Calculated properties

Calculations on the (001) facet of triclinic Rb$_{4}$B$_{9}$S$_{9}$ (space group P$\bar{1}$) (top layer Rb, then S, from the bulk band edges) with r2SCAN yield a surface ionization energy of 4.77 eV.

Calculations on the (101) facet of tetragonal CaWO$_{4}$ (calcium tungsten oxide) (space group I4$_{1}$/a) (4.7-Å-thick slab) with HISS yield a surface ionization energy of 9.01 eV.